Crystal; Space group; Theory; Result
Y₂Ru₃Zn; R3̄m; r2SCAN + spin-orbit coupling; orbital moments (spins along c, Y) -0.001 μB
Ti2CrNiIr2Al2; P-4m2; r2SCAN + spin-orbit coupling; orbital moments (spins along a, Ti) -0.011 μB
Pd₂MnSi; Cmcm; r2SCAN + spin-orbit coupling; orbital moments (spins along c, Pd) 0.005 μB
ZrFeP; P4/nmm; r2SCAN + spin-orbit coupling; orbital moments (spins along c, Zr) -0.004 μB